Crystal  Space group  Case  Theory  Remark  Result
B19 TiPt  Pmma, no. 51  -  PBEsol+DMFT  -  maximum long-time d-shell magnetic moment in the paramagnetic phase 0.211 μB; maximum instantaneous local moment of a d shell 1.614 μB; quasiparticle mass renormalization 1.206
CaPdSeO6  P312, no. 149  -  PBEsol+DMFT  -  maximum long-time d-shell magnetic moment in the paramagnetic phase 0.011 μB; maximum instantaneous local moment of a d shell 1.103 μB
Rb2MnI6  Fm-3m, no. 225  neutral iodine vacancy, periodic cell with 36 atoms  PBEsol+DMFT  -  maximum long-time d-shell magnetic moment in the paramagnetic phase 4.333 μB; maximum instantaneous local moment of a d shell 4.413 μB
TiAu2Zn  P4/mmm, no. 123  -  PBEsol+DMFT  -  maximum long-time d-shell magnetic moment in the paramagnetic phase 0.490 μB; maximum instantaneous local moment of a d shell 1.708 μB; quasiparticle mass renormalization 1.393
Co2AgCu  I4/mmm, no. 139  -  PBEsol+DMFT  -  maximum long-time d-shell magnetic moment in the paramagnetic phase 1.512 μB; maximum instantaneous local moment of a d shell 1.814 μB; quasiparticle mass renormalization 7.410
Heusler VCo2Ga  -  -  PBEsol+DMFT  -  maximum long-time d-shell magnetic moment in the paramagnetic phase 0.577 μB; maximum instantaneous local moment of a d shell 1.830 μB; quasiparticle mass renormalization 2.012
RhPt2Pd  P4/mmm  -  PBEsol+DMFT  -  maximum long-time d-shell magnetic moment in the paramagnetic phase 0.273 μB; maximum instantaneous local moment of a d shell 1.300 μB; quasiparticle mass renormalization 1.147
CrSe2  R-3m, no. 166  -  PBEsol+DMFT  -  maximum long-time d-shell magnetic moment in the paramagnetic phase 2.710 μB; maximum instantaneous local moment of a d shell 3.075 μB
Pd6MnNiS8  P2/m, no. 10  -  PBEsol+DMFT  -  maximum long-time d-shell magnetic moment in the paramagnetic phase 4.112 μB; maximum instantaneous local moment of a d shell 4.206 μB
inverse Heusler Fe2CoSi  F-43m  Rh substituting for Co, 1 in 8  PBEsol+DMFT  -  maximum long-time d-shell magnetic moment in the paramagnetic phase 2.451 μB; maximum instantaneous local moment of a d shell 2.684 μB
MoO2  Fm-3m, no. 225  -  PBEsol+DMFT  -  maximum long-time d-shell magnetic moment in the paramagnetic phase 1.876 μB; maximum instantaneous local moment of a d shell 2.199 μB
tetragonal Mo2N  -  -  PBEsol+DMFT  -  maximum long-time d-shell magnetic moment in the paramagnetic phase 0.116 μB; maximum instantaneous local moment of a d shell 1.733 μB; quasiparticle mass renormalization 1.143
Mn3Sn  Fm-3m, no. 225  -  PBEsol+DMFT  not the ground state  maximum long-time d-shell magnetic moment in the paramagnetic phase 3.674 μB; maximum instantaneous local moment of a d shell 3.801 μB
Hf3Ru2Fe  P4/mmm, no. 123  at p = 12 GPa  PBEsol+DMFT  -  maximum long-time d-shell magnetic moment in the paramagnetic phase 0.244 μB; maximum instantaneous local moment of a d shell 1.642 μB; quasiparticle mass renormalization 1.269
Co2Pd4Ni3  C2/m, no. 12  -  PBEsol+DMFT  -  maximum long-time d-shell magnetic moment in the paramagnetic phase 1.620 μB; maximum instantaneous local moment of a d shell 1.901 μB; quasiparticle mass renormalization 3.503
CaMnF6  R-3, no. 148  under biaxial strain of +1.5% in the (0001) plane  PBEsol+DMFT  -  maximum long-time d-shell magnetic moment in the paramagnetic phase 2.944 μB; maximum instantaneous local moment of a d shell 3.092 μB
Rh4CuAl3  Pmmm, no. 47  -  PBEsol+DMFT  -  maximum long-time d-shell magnetic moment in the paramagnetic phase 0.087 μB; maximum instantaneous local moment of a d shell 1.149 μB; quasiparticle mass renormalization 1.109
TaCr2C2  R-3m, no. 166  -  PBEsol+DMFT  -  maximum long-time d-shell magnetic moment in the paramagnetic phase 0.699 μB; maximum instantaneous local moment of a d shell 2.087 μB; quasiparticle mass renormalization 1.659
SrMnGe  P4/nmm, no. 129  [001] axis strained by +2%, remaining dimensions unchanged  PBEsol+DMFT  -  maximum long-time d-shell magnetic moment in the paramagnetic phase 2.585 μB; maximum instantaneous local moment of a d shell 3.016 μB
L12 CrPd3  -  -  PBEsol+DMFT  not the ground state  maximum long-time d-shell magnetic moment in the paramagnetic phase 4.285 μB; maximum instantaneous local moment of a d shell 4.380 μB
Cu2C3S3  P-1  Ir substituting for Cu (site 1 of 3), 1 in 8  PBEsol+DMFT  -  maximum long-time d-shell magnetic moment in the paramagnetic phase 0.015 μB; maximum instantaneous local moment of a d shell 0.404 μB
CuCo5  P-62m, no. 189  -  PBEsol+DMFT  -  maximum long-time d-shell magnetic moment in the paramagnetic phase 0.826 μB; maximum instantaneous local moment of a d shell 1.616 μB; quasiparticle mass renormalization 2.348
VRuIrGa  F-43m, no. 216  (110) facet, 4.2 Å slab  PBEsol+DMFT  -  maximum long-time d-shell magnetic moment in the paramagnetic phase 0.192 μB; maximum instantaneous local moment of a d shell 1.792 μB; quasiparticle mass renormalization 1.178
Lu2Pd2PBiO2  P4mm  on the lattice of La2Pd2PBiO2  PBEsol+DMFT  -  maximum long-time d-shell magnetic moment in the paramagnetic phase 0.037 μB; maximum instantaneous local moment of a d shell 0.769 μB; quasiparticle mass renormalization 1.021